Calculated properties

compound; theory; remark; density [g/cm³]
a-Y₀.₈₁Al₀.₁₉O₁.₅; r2SCAN+rVV10; a learned potential made the glass; 4.83